First-principles data

LuYH₄S₄Cl₂ (Pm) | DFT (PBEsol) | formation enthalpy -1.19 eV/atom
K₂HgS₂O₈ (R3̄m) | r2SCAN meta-GGA | band gap pressure coefficient 64.3 meV/GPa | calculated change in band gap per unit volumetric strain -3.54 eV | calculated hydrostatic deformation potential of the lowest direct gap (dE/d ln V) -3.54 eV | B 55.1 GPa
Sc₂FeRh₅B₂ (scandium iron rhodium boride) (P4/mbm) | r2SCAN meta-GGA | maximum local magnetic moment 3.47 μ_B | μ_0M 0.42 T | unsigned degree of spin polarisation at E_F 8 % | magnetic energy difference ΔE = E_other − E_FM (lowest-energy other order) 47.1 meV per magnetic atom [measured: saturation moment per atom 0.33 μB (ordered Ti3Co5B2 type, maximum measured value)]
Au₃Rb₈Br₄Cl (R3̄m) | r2SCAN+rVV10 | calculated band-gap energy (incl. SOC) 3.23 eV